crystal & space group & case & method & remark & electron work function [eV] \\
\hline
quadruple perovskite LaCu3Ru4O12 (1 1 0) surface & - & terminated by 2 O over O & r²SCAN & - & 4.54 \\
Co3B & Cmcm & (112) surface & r²SCAN & - & 4.91 \\
molybdenum digermanide (1 0 0) surface & Pnma, orthorhombic & - & r²SCAN & - & 4.85 \\
Y4Ni3Cu (0 1 0) surface & Pmm2, orthorhombic & terminated by Y2Ni2 over Y2NiCu & r²SCAN & - & 3.25 \\
AlB2-type BaGa2 (0001) surface & - & terminated by 2 Ga over Ba & r²SCAN & - & 4.74 \\
CuPtSb & Cmce & (001) surface, 12.9 Å film & r²SCAN & - & 4.74 \\
NiSnTe & Pmn21 & (011) surface, ending in Sn over Te & r²SCAN & - & 4.83 \\
Sc5GeS5 (0 1 0) surface & C2/m, monoclinic & - & r2SCAN+rVV10 & - & 3.78 \\
TaSiC2 (0 1 0) surface & Cm, monoclinic & 6.5 Å film & SOGGA & doubtful & 4.08 \\
Ta3Mo (1 0 0) surface & I4/mmm, tetragonal & 9.2 Å film & r2SCAN+SOC & - & 4.75 \\
platinum sesquisulfide (0001) surface & R-3m, rhombohedral & terminated by S over Pt, S and S & r2SCAN+rVV10 & - & 5.58 \\
Y7Ru2Te2 (0 1 0) surface & Imm2, orthorhombic & terminated by Y over Y and Y & r²SCAN & - & 3.06 \\
Ti2AgBe2 & P4/mbm & (110) surface & r²SCAN & - & 3.84 \\
HfPdGe & P21/m & (001) surface, ending in Pd over Ge and Hf & r²SCAN & - & 4.37 \\
alpha-Ta3P (0 0 1) surface & - & terminated by 2 Ta over TaP & r²SCAN & - & 4.13 \\
Sr4Ca5 (1 1 0) surface & I4/mmm, tetragonal & terminated by Sr2Ca over 3 Ca & r²SCAN & - & 2.61 \\